Simulation summary

Within DFT (r2SCAN), Al5Fe2Hf4 (P2/m, No. 10) is found to have a convex hull distance ΔE_hull of 159 meV/atom, an E_coh of 5.09 eV per atom, an electronic DOS g(EF) of 0.50 per eV per atom, an unrenormalised electronic heat capacity coefficient of 13.0 mJ/(mol K²), a crystallographic density Dx of 8.27 g/cm³ and a formation energy with SOC of -0.294 eV per atom.
Within DFT (r2SCAN), Cu3LaS3 (P-31m, No. 162) is found to have a Cv (T = 50 K) of 58.8 J/(mol K), a Cv (T = 100 K) of 111.3 J/(mol K), a Cv (T = 200 K) of 151.9 J/(mol K), a Cv (T = 298 K) of 163.1 J/(mol K), a Cv (T = 600 K) of 171.5 J/(mol K) and a Cv (T = 1000 K) of 173.6 J/(mol K).
As2SeY2Zn (R3m, No. 160) was studied in PET-MAD, harmonic, at constant volume, on a structure that the potential relaxed and DFT didn't, where its constant-volume heat capacity CV at 298 K (MLIP, harmonic approximation) equals 143.4 J/(mol K).
Within DFT (r2SCAN), GeLaOZn (P4/nmm, No. 129) is found to have a convex hull distance ΔE_hull of 35 meV/atom, an E_coh of 4.78 eV per atom, an electronic DOS g(EF) of 0.31 per eV per atom, an unrenormalised electronic heat capacity coefficient of 2.88 mJ/(mol K²) and a crystallographic density Dx of 6.35 g/cm³.
BiMg2Pd (Pmma, No. 51) was studied in DFT (r2SCAN), where its convex hull distance ΔE_hull equals 122 meV/atom, its E_coh equals 2.83 eV per atom, its electronic DOS g(EF) equals 0.38 per eV per atom, its unrenormalised electronic heat capacity coefficient equals 3.60 mJ/(mol K²), its crystallographic density Dx equals 6.79 g/cm³ and its formation energy with SOC equals -0.378 eV per atom.
PrRhSn (P-62m, No. 189) was studied in DFT (r2SCAN), where its vibrational contribution to the entropy at 50 K equals 17.4 J/(mol K), its vibrational contribution to the entropy at 100 K equals 51.0 J/(mol K), its vibrational contribution to the entropy at 200 K equals 96.9 J/(mol K), its vibrational contribution to the entropy at 298 K equals 125.7 J/(mol K), its vibrational contribution to the entropy at 600 K equals 177.3 J/(mol K) and its vibrational contribution to the entropy at 1000 K equals 215.4 J/(mol K).
Mn3Pd20P6 (Fm-3m) was studied in DFT (r2SCAN), where its convex hull distance ΔE_hull equals 2 meV/atom, its E_coh equals 4.38 eV per atom, its electronic DOS g(EF) equals 0.29 per eV per atom, its unrenormalised electronic heat capacity coefficient equals 20.0 mJ/(mol K²) and its crystallographic density Dx equals 9.53 g/cm³.
Within DFT (r2SCAN), Cu2O3Sr (Cmmm, No. 65) is found to have a vibrational contribution to the entropy at 50 K of 9.6 J/(mol K), a vibrational contribution to the entropy at 100 K of 37.8 J/(mol K), a vibrational contribution to the entropy at 200 K of 95.4 J/(mol K), a vibrational contribution to the entropy at 298 K of 141.6 J/(mol K), a vibrational contribution to the entropy at 600 K of 235.8 J/(mol K) and a vibrational contribution to the entropy at 1000 K of 310.2 J/(mol K).
Within DFT (r2SCAN), VMnFeSi (F-43m) is found to have a convex hull distance ΔE_hull of 0.0 meV/atom, an E_coh of 4.72 eV per atom, an electronic DOS g(EF) of 0.07 per eV per atom, an unrenormalised electronic heat capacity coefficient of 0.60 mJ/(mol K²) and a crystallographic density Dx of 7.25 g/cm³.
STeTi (P-6m2, No. 187) (with the lattice vectors of MoSTe) was studied in PBEsol+DMFT, where its Sommerfeld constant equals 7.437 mJ/(mol K²).
Within r2SCAN+rVV10, BaAu2SnSe3S (P1) is found to have a vibrational contribution to the entropy at 50 K of 79.2 J/(mol K), a vibrational contribution to the entropy at 100 K of 164.8 J/(mol K), a vibrational contribution to the entropy at 200 K of 280.0 J/(mol K), a vibrational contribution to the entropy at 298 K of 354.4 J/(mol K), a vibrational contribution to the entropy at 600 K of 491.2 J/(mol K) and a vibrational contribution to the entropy at 1000 K of 592.0 J/(mol K).
Within r2SCAN+rVV10, Bi2Cd (C2/m, No. 12) is found to have a convex hull distance ΔE_hull of 91 meV/atom, an E_coh of 2.05 eV per atom, an electronic DOS g(EF) of 0.49 per eV per atom, an unrenormalised electronic heat capacity coefficient of 3.45 mJ/(mol K²), a crystallographic density Dx of 9.86 g/cm³ and a formation energy with SOC of 0.092 eV per atom.